* ordered GaSb₀.₇₅As₀.₂₅ in P-43m, #215: DFT (LDA) unit-cell volume 210.7 Å³, number of atoms in the cell 8
* MgRhIn in Pmmm: DFT-PBE unit-cell volume 62.43 Å³, number of formula units Z 1, volume per atom 20.81 Å³
* Fr₂AgBiBr₅Cl in I4mm, #107: DFT-r2SCAN unit-cell volume (20 atoms) 720.7 Å³
* Li₂Ba₂SbBi in P-6m2, #187: DFT-PBEsol unit-cell volume (Z = 1) 188.6 Å³
* berndtite (stannic sulfide) in P-3m1, #164: r2SCAN+D4 unit-cell volume (3 atoms) 69.78 Å³
* CdGe₂O₅ in C2/c, #15: DFT-HSE06 unit-cell volume (32 atoms) 364.7 Å³
* BaNa₂GeSSe₃ in Cmm2, #35: PET-OMAD-S (machine-learned potential) unit-cell volume (Z = 4) 821.2 Å³, volume per atom 25.66 Å³
* KInAs in C2/m, #12: r2SCAN+rVV10 unit-cell volume 366.1 Å³, number of atoms in the cell 12
* In3GaAlAs5 in R3m: MACE-MPA-0+D3(BJ) (machine-learned potential) unit-cell volume (hexagonal axes) 787.4 Å³, number of formula units Z 3, volume per atom 26.25 Å³
* TaNb₂Mo₃ in Amm2, #38: DFT-HSE06 unit-cell volume (12 atoms) 198.2 Å³
* Na2Zn2GeSn in P-6m2: BEEF-vdW unit-cell volume 135.8 Å³, number of formula units Z 1
* K₂HgTiO₄ in Amm2, #38: DFT-r2SCAN unit-cell volume 258.1 Å³, number of atoms in the cell 16
* Sn₂AsP in Amm2, #38: DFT-r2SCAN unit-cell volume 189.4 Å³, number of formula units Z 2
* KPF₆ (potassium hexafluorophosphate) in R-3, #148: DFT-PBEsol unit-cell volume (hexagonal axes, Z = 3) 326.9 Å³
* SbVAs₂F₂ in P-6m2, #187: rev-vdW-DF2 unit-cell volume (Z = 1) 103.1 Å³
* CuMn₂S₄ in Fd-3m, #227: DFT-r2SCAN unit-cell volume (Z = 8) 968.8 Å³